DFT results

Crystal & Symmetry & Method & Result \\
\hline
WMo$_{2}$Se$_{6}$ & P$\bar{6}$m2 & r2SCAN+rVV10 and r2SCAN & electron Fröhlich coupling constant 0.024; electron polaron binding energy 0.84 meV; conduction-band polaron mass 0.61 m_e; mean polar LO phonon energy 35 meV \\
PbSc2S4 & Pnma & r2SCAN & electron Fröhlich coupling constant 1.96; electron polaron binding energy 57 meV; conduction-band polaron mass 1.1 m_e; mean polar LO phonon energy 28 meV \\
Er$_{2}$(C$_{2}$O$_{4}$)(HPO$_{3}$)$_{2}$·4H$_{2}$O & P$\bar{1}$ & r2SCAN & electron Fröhlich coupling constant 11.4; Frohlich coupling strength for holes 11.7; mean polar LO phonon energy 58 meV \\
Zn$_{3}$InAlO$_{6}$ & R3m & r2SCAN & electron Fröhlich coupling constant 1.17; electron polaron binding energy 82 meV; conduction-band polaron mass 0.34 m_e; Frohlich coupling strength for holes 3.73; E$_{b}$ (hole polaron) 275 meV; hole-polaron mass m$_{pol}$ 13 m_e \\
Bi2S3 & R-3c & r2SCAN+rVV10 and r2SCAN & electron Fröhlich coupling constant 0.909; electron polaron binding energy 28 meV; conduction-band polaron mass 0.36 m_e; Frohlich coupling strength for holes 0.894; E$_{b}$ (hole polaron) 28 meV; hole-polaron mass m$_{pol}$ 0.39 m_e \\
Ba$_{2}$PdZrO$_{6}$ & Fm$\bar{3}$m & r2SCAN & electron Fröhlich coupling constant 1.21; electron polaron binding energy 82 meV; conduction-band polaron mass 0.58 m_e; Frohlich coupling strength for holes 3.11; E$_{b}$ (hole polaron) 218 meV; hole-polaron mass m$_{pol}$ 6.9 m_e \\
BaMg$_{2}$(PO$_{4}$)$_{2}$ & R$\bar{3}$ & r2SCAN & electron Fröhlich coupling constant 2.95; electron polaron binding energy 159 meV; conduction-band polaron mass 0.82 m_e; Frohlich coupling strength for holes 7.85; mean polar LO phonon energy 52 meV \\
SnGeO$_{4}$ & Cmmm & r2SCAN & electron Fröhlich coupling constant 1.04; electron polaron binding energy 81 meV; conduction-band polaron mass 0.27 m_e; Frohlich coupling strength for holes 2.62; E$_{b}$ (hole polaron) 210 meV; hole-polaron mass m$_{pol}$ 2.5 m_e \\
STAS (Sr$_{3}$Al$_{3}$TaSi$_{2}$O$_{14}$) & - & r2SCAN & electron Fröhlich coupling constant 5.78; mean polar LO phonon energy 60 meV \\